Calculated properties

HSEsol gives the (1 0 0) surface of TiNbO4 (I-4m2) (7.8 Å thick film) a theoretical E_gap of 0.00 eV.
r2SCAN, for one domain at 0 K gives SrBr2 (Pca21) an absolute value of the piezoelectric charge constant d33 along the c axis of 13.1 pC/N.
HSE predicts that Ba2PbPoO6 (C2/m) has an atomic volume of 16.2 A^3/atom.
HSE gives GaBNP (P3m1) a theoretical E_gap of 1.46 eV.
HSE gives SrCd2I6 (P-31m) a theoretical E_gap of 3.33 eV.
GGA-PBE predicts that Lu2Ge2O7 (C2/m) has a crystal density of 6.54 g cm⁻³ and an atomisation energy per atom of 5.97 eV atom⁻¹.
an optimally tuned hybrid (PBE-based, with a spin-orbit correction) predicts that KCu3Te2 (C2/m) has a theoretical energy difference ΔEg between the smallest direct and fundamental band gaps using the optimally tuned (OT) hybrid of 0.03 eV.
GGA-PBE predicts that PbSn2 (Fm-3m) (lattice fixed to that of PtSn2) has a theoretical E_gap of 0.00 eV.
r2SCAN+D4 predicts that NbI3Br2 (P-1) has a crystal density of 4.74 g cm⁻³ and a decomposition energy (negative if stable) of 5 meV per atom.
Stillinger-Weber (force field) gives ordered ZnSe0.5S0.5 (P-4m2) ((001) in-plane biaxial strain of -1%) a lowest zone-center optical phonon frequency (negative if imaginary) of 138.5 1/cm.
As measured, K2MgF4 (I4/mmm) has a density of 2.88 g/cm³ (pycnometry) and a = 3.955 Å (X-ray diffraction). GGA-PBEsol predicts that K2MgF4 (I4/mmm) has a crystal density of 2.879 g cm⁻³, an average nearest-neighbor distance ⟨dNN⟩ of 2.168 Å, a lattice parameter a of 3.965 Å, a unit cell dimension c of 13.10 Å and an average distance from the Mg site to its 6 nearest neighbors of 1.988 Å.
r2SCAN+rVV10 predicts that V2SI2 (I4/mmm) has a current spin polarization along the optimal direction of 0.0 %, a maximal altermagnetic spin-splitting energy of 0.00 eV, an average altermagnetic (AM) splitting of opposite-spin bands of 0.000 eV and an energy by which the lowest altermagnetic ordering is favored over its best non-AM competitor of -4.6 meV per magnetic atom.
SevenNet-l3i5 (machine-learned potential) predicts that InAuPdSn (P3m1) has an atomic volume of 22.1 A^3/atom.
r²SCAN gives Cu2O2(SO4) (C2/c) an atomic volume of 13.0 A^3/atom.
r²SCAN predicts that Sc2PtIn8 (P4/mmm) has a net magnetic moment μ of 0.00 Bohr magnetons per atom.
HSEsol predicts that the (100) surface of tetragonal InTe (I4/mcm) (4.3 Å film) has a surface electron affinity of 4.29 eV.
LDA+SOC predicts that bct Sn (I4/mmm) has a N(E) within ~0.2 eV of EF of 0.532 states/eV per atom and a ⟨vF⟩ of 14.89 10⁵ m/s.
r2SCAN+D3(BJ) predicts that a neutral Ru monovacancy (V(Ru)) in LiRuIn2 (Fm-3m) (32-atom simulation cell, with respect to the elemental phases) has an energy of formation of -0.09 eV.
GGA-PBEsol gives ordered Sr0.75Ca0.25Te (Pm-3m) a polycrystalline shear modulus in the Voigt-Reuss-Hill approximation of 22.58 GPa, an aggregate Young's modulus Y (VRH) of 56.24 GPa, a highest Γ-point phonon frequency of the simulation cell of 136.9 1/cm, an alloy formation enthalpy from the Fm-3m parent compounds SrTe and CaTe of 14.49 meV per atom, a Hill-averaged Poisson ratio of 0.245 and a longitudinal wave speed cL in a polycrystal of 3.720 km/s.
r²SCAN predicts that NaAu4Cd2 (I4/mmm) has a formation energy of -0.28 eV atom⁻¹.
GGA-PBE predicts that ordered MgS0.5Se0.5 (P3m1) (at a pressure of 4 GPa) (remark: without LO-TO splitting) has a highest phonon wavenumber at q = 0 (without LO–TO splitting) of 357 1/cm.
r²SCAN gives Cs2LiScBr6 (Fm-3m) a theoretical E_gap of 3.42 eV.
r²SCAN predicts that FePO4 (Fddd) has a net magnetic moment μ of 0.00 Bohr magnetons per atom.
r²SCAN predicts that LaMnN2 (Pmmn) has a magnetization of 0.00 T and an energy by which FM order is favored over the best competing order of -193 meV per magnetic atom.